AuGeS (Pca21) by r²SCAN => imaginary part of the dielectric constant due to interband transitions at 3 eV 12, imaginary part of the dielectric constant due to interband transitions at 5 eV 6.4
K2CoCl2F2 (C2/m) by r2SCAN+U => formation energy per atom -2.25 eV atom⁻¹
Ba3FeNb2O9 (barium iron niobium oxide) (P-3m1) by r2SCAN+U => formation energy per atom -3.09 eV atom⁻¹
Zr2WRh (P4/mmm) by PET-OMat-S (machine-learned potential) (remark: without LO-TO splitting) => highest phonon wavenumber at q = 0 (without LO–TO splitting) 237 cm⁻¹